Within PBEsol, Ag2CaSe2 in P-3m1 is found to have an entropy at 298.15 K of 216.35 J/(mol K).
Within PBEsol+DMFT at 600 K with a fixed double counting, Cr3GeC in Cmcm (double counting: fixed, bands: pbesol, kelvin: 600) is found to have a magnetic ions' share of the states at the poorer edge of the gap by DMFT, taken as 0 if there is no gap or a wide band sets it of 0.00 % and an electronic heat capacity coefficient by DMFT of 32.5 mJ/(mol K²).